Calculated properties

crystal, symmetry, method, result
FePbO3, R-3, r²SCAN+rVV10, "cell volume (hexagonal axes, Z = 6) 429.2 Å³"
MgAuAl4, C2/m, r2SCAN, unit cell volume 201.9 Å³; number of formula units Z 2
In3GaS4Te2, Cm, PBEsol, volume of the conventional unit cell 592.0 Å³; number of formula units Z 2
Ag2CrF7, C2/c, r²SCAN+U, conventional cell volume 494.0 Å³; number of atoms in the cell 40
AsSbSeTe2, R3m, optB88-vdW, "volume of the unit cell (hexagonal axes, 15 atoms) 445.3 Å³; volume per atom 29.68 Å³"
Zr5Co4Ni, P4/mmm, PBE, unit-cell volume (Z = 1) 163.3 Å³
Cd3HgS2Te2, Pm, HSE06, conventional cell volume (8 atoms) 242.1 Å³; volume per atom 30.26 Å³
BaCa4Te5, C2/m, PBEsol+D3, unit cell volume 655.4 Å³; number of atoms in the cell 20; volume per atom 32.77 Å³
CdSnGeZnO4, Pm, optB86b-vdW, unit cell volume 116.7 Å³; number of formula units Z 1
Ba2Sr2P2O, I4/mmm, r2SCAN, volume of the conventional unit cell 400.1 Å³; number of atoms in the cell 14; volume per atom 28.58 Å³
Sn5S4Se, I4/mmm, PBE, volume of the conventional unit cell 520.7 Å³; number of atoms in the cell 20
KNa3Ag2Sb2, Pm, r²SCAN+rVV10, volume of the unit cell 222.3 Å³; number of formula units Z 1
Li3ClI2, Imm2, PET-OMat-S (machine-learned potential), unit-cell volume 344.8 Å³; number of formula units Z 2
TaCo3, I4/mmm, BEEF-vdW, unit cell volume (Z = 2) 99.04 Å³
NiMnS2, R-3m, r2SCAN, conventional cell volume (hexagonal axes) 194.5 Å³; number of formula units Z 3
Mn3Pd5Sn2, R-3m, r2SCAN, "cell volume V (hexagonal axes, Z = 6) 963.6 Å³; volume per atom 16.06 Å³"
In3Al2GaN5Sb, Cm, r2SCAN, unit-cell volume (24 atoms) 385.8 Å³
K3In(AsO4)2, C2/m, r2SCAN, cell volume V (28 atoms) 427.6 Å³
CaSrTi2O6, Amm2, r2SCAN, unit cell volume (20 atoms) 235.5 Å³
Ga3AlN3As, Pm, PET-OMAD-S (machine-learned potential), cell volume V 107.9 Å³; number of formula units Z 1; volume per atom 13.49 Å³
NdCu2GeP, I4mm, PBEsol, conventional cell volume 160.3 Å³; number of atoms in the cell 10
Mg2NbVO6, R3, r²SCAN+U, unit-cell volume (hexagonal axes) 317.1 Å³; number of formula units Z 3
InAl2Ga2Sb5, Cc, r2SCAN, conventional cell volume (40 atoms) 1212 Å³
Hf5Si4, P41212, PBEsol, volume of the conventional unit cell 625.0 Å³; number of formula units Z 4
Ba2Pt3CuSn4, P-4m2, r2SCAN, conventional cell volume (10 atoms) 241.1 Å³
Mg3Pt2Au, P4/mmm, PET-OMat-S (machine-learned potential), volume of the conventional unit cell 99.16 Å³; number of formula units Z 1
LuHTe, P-6m2, r²SCAN+rVV10, cell volume 54.24 Å³; number of atoms in the cell 3
HfSiO4, I-4m2, PBE, unit cell volume (12 atoms) 138.1 Å³; volume per atom 11.50 Å³
metacinnabar (HgS), -, r2SCAN, unit cell volume (Z = 4) 210.7 Å³; volume per atom 26.34 Å³
Mg2SSe, R3m, PET-OMat-S (machine-learned potential), conventional cell volume (hexagonal axes) 299.8 Å³; number of formula units Z 3; volume per atom 24.98 Å³
LaNi2, P6/mmm, r2SCAN, volume of the conventional unit cell (Z = 1) 57.42 Å³; volume per atom 19.14 Å³
Nb2MoVS8, Pmm2, r²SCAN+D3(BJ), conventional cell volume 224.0 Å³; number of atoms in the cell 12; volume per atom 18.66 Å³